Crystal  Symmetry  System  Method  Mean width of the phonons, as a share of their frequency, in r2SCAN+U at 300 K [%]  Share of the lattice thermal conductivity that is tunnelling between modes at 300 K by the Boltzmann equation in r2SCAN+U [%]
LaMoO3 (lanthanum molybdenum oxide)  Pnma  temperature: 300  Boltzmann equation in r2SCAN+U  2.2  7.14